Compound & Symmetry & Case & Functional & Remark & Result \\
\hline
CoPSb & P2_1/c & - & r²SCAN & - & elastic modulus c11 284 GPa; elastic modulus c12 55.7 GPa; elastic modulus c13 65.7 GPa; elastic modulus c22 326 GPa; elastic modulus c23 50.7 GPa; elastic modulus c33 283 GPa \\
GaN2Sc & Pna2_1 & - & r2SCAN with independent particles and HSE06's gap, at long wavelengths & - & independent-particle birefringence Δn in the long-wavelength limit 0.011; zero-frequency IPA refractive index n(0) 2.33 \\
AlAsGaSb & R3m & at 600 K & r2SCAN+rVV10 & - & frequency at which the normalised accumulated lattice thermal conductivity reaches 50% 50 cm^-1; frequency at which the normalised accumulated lattice thermal conductivity reaches 90% 98 cm^-1 \\
Rb2MnSe3 & Cmcm & - & r2SCAN+rVV10 & - & average Bader charge of Rb 0.81 e; average Bader charge of Mn 1.11 e; average Bader charge of Se -0.91 e \\
BiS4Sr2 & Pbam & - & r2SCAN+rVV10 & - & interband part of Im ε(ω) at a photon energy of 3 eV 1.2; interband part of Im ε(ω) at a photon energy of 5 eV 8.9 \\
AuScZr & Pnma & - & r²SCAN & - & Zr NQCC (absolute value) 22.5 MHz; highest nuclear quadrupole resonance frequency of zirconium 6.74 MHz \\
As2GeO4 & P2_1/c & - & r²SCAN & - & density-of-states mass of conduction electrons 2.2 m_e; effective DOS Nc (T = 300 K) 8e+19 cm⁻³; spacing of the two lowest CBs 0.00 eV; hole mass 2.1 m_e; mdh* 4.3 m_e; NV (300 K) 2.2e+20 cm⁻³ \\
InN7P4 & Pmn2_1 & - & r²SCAN & - & average phonon frequency of the In atoms 68 cm^-1; average phonon frequency of the P atoms 573 cm^-1; average phonon frequency of the N atoms 655 cm^-1 \\
C6H9N3S & P-1 & - & r2SCAN+rVV10 & - & electron effective mass m* 3.50 m_e \\
disilicon dinitride oxide & Cmc2_1 & point defect B_Si & DD-RSH-CAM & further charges may be stable & (+1/0) defect level above the top of the valence band 1.29 eV; (+1/0) defect level below the bottom of the conduction band 6.85 eV; (0/-1) defect level above the top of the valence band 2.25 eV; (0/-1) defect level below the bottom of the conduction band 5.89 eV \\
GeTe4Ti & Cmc2_1 & - & r2SCAN+rVV10 & - & minimum Ge–Te interatomic distance 2.67 Å; first-neighbor distance r(Te–Te) 2.71 Å; minimum Ti–Ge interatomic distance 2.72 Å \\
silver tetrachloroaurate & - & point defect Mg_Ag in a sheet, 1 in 6 & r²SCAN & - & WF 6.0 eV \\